largely disordered IrSc on amorphous ZrO2 with 4.5 O/nm² between them | r2SCAN (remark: a learned potential made the glass) | work function of the parted electrode: 3.672 eV
SnTa(PO4)3 [R3c] | r2SCAN | largest electrons' part of the Pockels coefficient: 0.94 pm/V
PaOSBr [R3m, #160] | r2SCAN | r2SCAN gap without the coupling: 1.80 eV
Bi3FeMo2O12 [C2/c] | r2SCAN+D4 | calculated band gap: 2.23 eV
C₁₆H₁₀N₂O₃ [P-1, #2] | r2SCAN+rVV10 shifted to the HSE06 gap | refractive index at long wavelengths: 1.85 | electronic permittivity: 3.42 | refractive index at 589 nm: 1.92 | birefringence at long wavelengths: 0.310 | birefringence at 589 nm: 0.361 | Abbe number: 17
CaGa₄O₇(111) surface [C2/c, #15], Ca-terminated, with Ga beneath | r2SCAN | filled surface states above valence top: 0.71 eV | tensile surface stress averaged over directions: 0.5 N/m
a-Al₀.₈Zn₀.₂O₁.₄/GaN | r2SCAN (remark: a learned potential made the glass) | insulator density: 3.06 g/cm³ | insulator's optical permittivity: 2.63
LaAgZn₃ [Cmcm, #63] | r2SCAN | unscreened plasma energy of free electrons: 4.02 eV | least unscreened plasma energy over polarisations: 3.39 eV | lowest plasmon: 11.68 eV | plasmonic quality −ε1/ε2 at 633 nm: 0.43 | sunlight absorbed by an opaque piece: 34 % | daylight through a 10 nm film: 30 %
zinc telluride (ZnTe), nearest-neighbor v_{Te}–N_{Te} pair | r2SCAN (remark: the host may rearrange around N_Te–v_Te(-1); N_Te–v_Te can rearrange into a lower defect) | transition level above valence band (+1/-1): 1.00 eV
Sb₄AsTe₇ [P-3m1, #164] | r2SCAN+rVV10 | reflectance (450 nm): 80 % | reflectance (550 nm): 76 % | reflectance (633 nm): 73 % | reflectance (650 nm): 73 %
SnClF₃ [R-3, #148] | r2SCAN+rVV10 | nearest neighbours (Sn–F): 2.03 Å | nearest neighbours (Sn–Cl): 2.28 Å
MnCo₃Pt₄ [Pmma, #51] | r2SCAN | volume: 13.7 Å³/atom
Sr(BF4)2 [C2/m] | r2SCAN | mean Bader charge (Sr): 1.81 e | mean Bader charge (B): 2.52 e | mean Bader charge (F): -0.86 e
CoNi [C2/m] | r2SCAN | colour CIELAB (L*): 83 | colour CIELAB (a*): 3 | colour CIELAB (b*): -3 | colour CIELAB (C*): 5
Cs₃Ag₂Br₇ [I4/mmm, #139] | r2SCAN+rVV10 | formation energy: -1.26 eV/atom
La₂Ni₂Sn [P4/mbm, #127] | PBEsol | formation energy: -0.53 eV/atom